First-principles data

compound	symmetry	case	functional	remark	result
tetragonal La5RuTe4	I4/m, No. 87	-	r²SCAN+rVV10	-	free-carrier plasma energy without interband screening 1.51 eV; smallest eigenvalue of the unscreened plasma frequency tensor 0.89 eV; solar energy absorption of an opaque layer 67 %; visible light transmission (VLT) through a 10 nm film 50 %; mean imaginary dielectric constant ε₂ due to interband transitions at wavelengths of 800 to 2500 nm 8.4
triclinic Ag9BS6	P1, No. 1	-	r²SCAN + spin-orbit coupling	The undoped crystal's own electrons and holes change the coefficient by 10 μV/K or more up to 10¹⁸ per cm³ at 600 K and up to 10¹⁹ at 900 K, and the second set's often at heavier doping and lower temperature too. Those values, of which some even have their sign reversed, hang on the gap, and on giving electrons and holes the same relaxation time. r2SCAN usually makes a gap too narrow. HSE06 gives these bands a gap of 1.17 eV	undoped electrical conductivity over relaxation time at 600 K 0.016 ×10¹⁸ per Ω m s; undoped electrical conductivity over relaxation time at 900 K 0.23 ×10¹⁸ per Ω m s
tetragonal LaSe2 (lanthanum diselenide)	I4/mmm, No. 139	-	r²SCAN+rVV10	-	position of the reflectivity dip 500 nm; dip reflectance 18 %
monoclinic Sn2TeS3	C2/m, No. 12	point defect Mn_Sn, Wyckoff 4i, x = 0.25, y = 0, z = 0.5, growth conditions giving the defect its lowest formation energy	r²SCAN+rVV10 with HSE06 band edges	-	formation energy in the -1 charge state with the Fermi level at the valence band maximum 1.41 eV
rhombohedral Sr3Rh2O6	R-3c, No. 167	-	r²SCAN	-	average on-site harmonic force constant for strontium 121 N/m; average on-site harmonic force constant for rhodium 401 N/m; average on-site harmonic force constant for oxygen 163 N/m
hexagonal Ca3MnN3	P63/m, No. 176	-	r²SCAN	-	splitting between the top valence band and the next same-spin band 0.00 eV
monoclinic AgH2F3	C2/c, No. 15	-	r²SCAN	-	density 4.53 g/cm3; E_compound − E_competing phases 15 meV per atom; cohesive energy of the solid 3.20 eV/atom
rhombohedral Ca2BiIrO6	R-3, No. 148	193Ir Mössbauer parameters	r²SCAN	-	isomer shift at Ir nuclei with respect to a metallic Ir absorber -0.21 mm/s
trigonal Bi3OBr7	P3m1, No. 156	-	r²SCAN + spin-orbit coupling	-	spin splitting ΔEVB 9 meV; magnitude of the conduction-band spin splitting 130 meV; k-linear conduction-band spin-splitting coefficient 0.98 eV Å
MgZn5S2Te4	Cm	-	PBEsol+U	doubtful	direction-averaged hole mass mh (harmonic mean) 0.515 m₀
Fm-3m Au(100) on P4/nmm BiOBr(001)	-	-	r²SCAN+rVV10	-	minimum distance across the interface d_min 3.02 Å; interfacial dipole energy 0.313 eV
InZn2Sn	Fm-3m	-	PET-OMAD-S (machine-learned potential)	-	softest optical mode frequency at q = 0 (negative if unstable) 60.29 1/cm
KHgSbBr6	P312	-	r²SCAN+rVV10	-	E above hull 46 meV per atom; cohesive energy of the solid 2.37 eV/atom; density 4.47 g/cm3; formation energy per atom including spin-orbit coupling -0.879 eV/atom
ZnCd3Te3S	Cm	-	r²SCAN	-	atomic volume 30.8 Å^3/atom
hexagonal BaPdAl9	P63/mmc, No. 194	-	r²SCAN	-	Pd–Al nearest-neighbor distance 2.57 Å; Ba–Al nearest-neighbor distance 3.44 Å
monoclinic ZrSe3 (zirconium triselenide)	P21/m, No. 11	point defect Br_Se, 2e site at (0.74, 0.25, 0.45), most favorable growth conditions for the defect	r²SCAN+rVV10 with HSE06 band edges	further charges may be stable	defect formation energy at mid-gap 0.61 eV